{"compound": "B2 ScZn", "space_group": "Pm-3m", "method": "DFT-PBEsol", "volume of the conventional unit cell [Å³]": 36.02, "number of atoms in the cell": 2, "volume per atom [Å³]": 18.01}